DFT results

Calculations on monoclinic Al4Fe3 (C2/m, #12) with r²SCAN yield a Fe 3d electron count per atom (filled states) of 6.9, an occupied Fe 3d band centre relative to EF of -2.53 eV, an Al 3p electron count per atom (filled states) of 2.3 and an occupied Al 3p band centre relative to EF of -3.91 eV.

Calculations on orthorhombic Zn9Ag2Y3 (Immm, #71) with r²SCAN yield an interband imaginary permittivity ε″ at 0.5 eV of 77, an interband imaginary permittivity ε″ at 0.75 eV of 57, an interband imaginary permittivity ε″ at 1 eV of 44, an interband imaginary permittivity ε″ at 1.25 eV of 36, an interband imaginary permittivity ε″ at 1.5 eV of 28 and an interband imaginary permittivity ε″ at 2 eV of 18.

Calculations on the (11-20) facet of hexagonal Ta5P6 (P63/mcm, #193) with r²SCAN yield a specific surface energy of 1.17 J/m².

With r²SCAN, we obtain for hexagonal Ta4FeS8 (P63/mmc, #194) a magnetization M of 0.26 μB per atom.

Calculations on tetragonal AuNiRh4 (P4/mmm, #123) with HSE yield a calculated band gap Eg of 0.00 eV.

Calculations on tetragonal Pd2VMg (P4/mmm, #123) with GGA-PBEsol yield a bulk modulus B of 148 GPa.

With r2SCAN+U, we obtain for orthorhombic Mn2HPO3F2 (Pnma, #62) a Neel temperature of 25 K, a magnetic transition temperature from mean-field theory (MFT) of 39 K, a Curie-Weiss temperature θCW of -41 K, a total magnon bandwidth W_mag of 4.4 meV and a maximum magnon velocity v_max of 1.4 km/s.

With r²SCAN, we obtain for the (001) facet of alpha-Sr2GeN2 (terminated by Sr2GeN2 over Sr2GeN2) a direction-averaged surface stress (tensile positive) of 1.1 N/m.